First-principles data

When W4S7Se (Cm) is calculated with MACE-MPA-0+D3(BJ) (machine-learned potential), the volume of the unit cell is 435.8 Å³ and the number of formula units Z is 2.

When L12 LaPd3 (Pm-3m) is calculated with PBEsol, the volume of the unit cell is 71.52 Å³ and the number of atoms in the cell is 4.